DFT results

formula & space group & theory & remark & result \\
\hline
K3Na3VBr8 & R-3m & r2SCAN+U+rVV10 & - & effective hole mass parallel to the ab plane 27 mₑ; hole effective mass along the c axis 27 mₑ \\
Ba-Pt-Sn compound Ba$_{2}$PtSn$_{6}$ & P$\bar{3}$m1 & DFT-r2SCAN & metallic, and in good metals electrons carry most of the heat & B/G 1.54; P-wave velocity V$_{P}$ 2.88 km s⁻¹; S-wave velocity V$_{S}$ 1.70 km s⁻¹; mean acoustic wave velocity 1.88 km s⁻¹; Debye temperature 182 K; minimal lattice thermal conductivity (k$_{min}$) 0.37 W/(m K) \\